r²SCAN gives triclinic W$_{11}$HfLu$_{7}$SbO$_{48}$(010) surface (No. 1) a surface energy of 0.5 J/m².
r²SCAN predicts that orthorhombic SrRb$_{2}$Cl$_{4}$(101) surface (No. 55) has a surface energy of 0.3 J/m².
r²SCAN gives the (001) surface of Fe13Co3 (P4/mmm) a surface energy of 2.6 J/m².
r²SCAN predicts that the (11-20) surface of EuAl2Ge2 (P-3m1) (4.2 Å film) has a surface energy of 0.9 J/m².
r²SCAN predicts that the (310) surface of Hf4MoN4 (I4/m) has a surface energy of 1.8 J/m².
r²SCAN gives tetragonal Ir$_{2}$TiCaGe(100) surface (No. 119) (6.0 Å thin film) a surface energy of 1.4 J/m².
r²SCAN+rVV10 gives tetragonal Ga$_{2}$GeS(103) surface (No. 122) a surface energy of 0.9 J/m².
r²SCAN gives the (110) surface of Ta2C (Pnnm) (ending in Ta over Ta and 2 C) a surface energy of 3.2 J/m².
r²SCAN gives X2-Er$_{2}$SiO$_{5}$(10$\bar{1}$) surface (terminated by O over O and Er) a surface energy of 1.2 J/m².
LDA gives cubic CuNiTe(110) surface (No. 216) (4.1 Å thin film) (remark: doubtful: it includes the strain energy of another functional's geometry) a surface energy of 1.0 J/m².
HSE06 predicts that the (11-20) surface of MgZn3SSe3 (P3m1) (6.0 Å film) has a surface energy of 0.4 J/m².
r²SCAN gives rhombohedral AlF$_{3}$(0001) surface (terminated by half a plane of F over Al) a surface energy of 1.4 J/m².
r²SCAN gives tetragonal Cu$_{2}$LiP$_{2}$(102) surface (No. 139) a surface energy of 0.8 J/m².
r²SCAN gives rhombohedral Mg$_{6}$B$_{11}$N$_{2}$(0001) surface (No. 166) a surface energy of 1.6 J/m².
r²SCAN gives monoclinic Cs$_{2}$HgTe$_{2}$O$_{6}$(11$\bar{1}$) surface (No. 12) a surface energy of 0.2 J/m².
r²SCAN predicts that hexagonal NbScN$_{2}$(10$\bar{1}$3) surface (No. 194) has a surface energy of 2.6 J/m².